Computed values

| Compound | Space group | Case | Method | Result |
|---|---|---|---|---|
| Zr6BiSb | Pm-3 | Ag at the Bi position, 1-in-4 replacement | r²SCAN+SOC | density of electronic states g(E) within roughly 0.4 eV on either side of the Fermi level 1.190 states/eV per atom |
| BaCa2Mg2In2 | R-3m | Pb at the In position, 1-in-8 replacement | r²SCAN | density of electronic states g(E) within roughly 0.4 eV on either side of the Fermi level 0.444 states/eV per atom |
| BaPtAuAs2 | P4/nmm | neutral Au vacancy, 30 atoms/cell | HSE12s | density of electronic states g(E) within roughly 0.4 eV on either side of the Fermi level 0.306 states/eV per atom |
| Ag12Al5Ga | P-62m | - | HSE | density of electronic states g(E) within roughly 0.4 eV on either side of the Fermi level 0.245 states/eV per atom |
| Nb2IrSi2 | C2/m | neutral H interstitial defect, 30 atoms/cell | SG4 | density of electronic states g(E) within roughly 0.4 eV on either side of the Fermi level 0.468 states/eV per atom |
| Ca2NiAgC | P4/mmm | B substituting for C, 1 in 6 | GGA-PBEsol | density of electronic states g(E) within roughly 0.4 eV on either side of the Fermi level 0.392 states/eV per atom |
| Ti3Si2 | P4/mbm | Mn at the Ti position (4-fold site), 1-in-18 replacement | r²SCAN | density of electronic states g(E) within roughly 0.4 eV on either side of the Fermi level 0.711 states/eV per atom; electron spin polarization in an energy window around E_F 2.33 %; net spin magnetization integrated over the cell 2.124 Bohr magnetons; largest atomic spin magnetic moment 3.597 Bohr magnetons |
| PdCu4 | C2/m | - | DFT-LDA | density of electronic states g(E) within roughly 0.4 eV on either side of the Fermi level 0.316 states/eV per atom |